Computed values

[DFT (r2SCAN)] Hf5Ru6Ga2 (space group I4/mmm), dilute Cu solute: heat of solution of Cu = 0.70 eV, heat of solution of Cu at saturation = 0.72 eV, change of volume by one atom of Cu = -2.1 Å³, excess of the heat at saturation over that from the element = 0.02 eV
[DFT (r2SCAN)] monoclinic YRuGa₂ (space group P2₁/m, No. 11): field gradient Vzz (Y) = -5.15 ×10²¹ V/m², field gradient's asymmetry (Y) = 0.49, field gradient Vzz (Ru) = -5.58 ×10²¹ V/m², field gradient's asymmetry (Ru) = 0.68, quadrupole coupling size (Ru) = 62.0 MHz, highest NQR line (Ru) = 17.3 MHz
[hybrid DFT (HSE06)] cupromolybdite (Cu₃Mo₂O₉), (101) face, outermost layer 2 O (out of 3 O), subsurface Cu, 2 O (out of 3 O), Mo (out of MoO), O (out of MoO), O (out of 3 O), Mo, O (out of 3 O) and O, from the bulk band edges: surface electron affinity = 4.93 eV
[r2SCAN shifted to the HSE06 gap] orthorhombic CsSiH₅ (space group Imma, No. 74): refractive index at long wavelengths = 1.79, electronic permittivity = 3.21, refractive index at 589 nm = 1.85, birefringence at long wavelengths = 0.122, birefringence at 589 nm = 0.153, Abbe number = 18